Simulation summary

[rev-vdW-DF2] MnPdSeS3 (Cm, No. 8) (remark: another spin order may be lower): net moment = 2.57 μB/formula unit
[r2SCAN meta-GGA] GePS (Pnma, No. 62): net moment = 0.00 μB/formula unit
[r2SCAN+rVV10] BaSrCuGaO3Se (P4/nmm, No. 129): net moment = 0.00 μB/formula unit
[r2SCAN meta-GGA] Mg3InN (Pm-3m, No. 221): net moment = 0.00 μB/formula unit
[r2SCAN meta-GGA] gallium(III) phosphide (GaP) (P6422, No. 181): net moment = 0.00 μB/formula unit
[r2SCAN meta-GGA] MgNb (P-1): net moment = 0.00 μB/formula unit
[r2SCAN meta-GGA] BaGa2Te4 (Cccm): net moment = 0.00 μB/formula unit
[r2SCAN meta-GGA] ScNiAl4Si2 (R-3m): net moment = 0.00 μB/formula unit
[r2SCAN+rVV10] ScIn2S4 (R-3m): net moment = 0.00 μB/formula unit
[r2SCAN meta-GGA] Cs2CaV4O12 (P4/mmm, No. 123): net moment = 0.00 μB/formula unit
[MN15-L] Ba2CrO4 (I4/mmm, No. 139) (remark: another spin order may be lower): net moment = 2.00 μB/formula unit
[r2SCAN+U] CsMnO2 (I-42d): net moment = 4.0 μB/formula unit